Formula  Space group  Method  Result
Mg3HfZr2Ir3Al3  Imm2  DFT-r2SCAN  cell volume V (Z = 2) 395.3 Å³
Nd12Pt7In  I4/mcm  DFT-r2SCAN  cell volume V (Z = 4) 2125 Å³
Pt2GaS3  Cm  MACE-MPA-0 (machine-learned potential)  cell volume V 454.2 Å³; number of formula units Z 4; volume per atom 18.92 Å³
half-Heusler TiPdGe  -  DFT-PBEsol  cell volume V (Z = 4) 203.5 Å³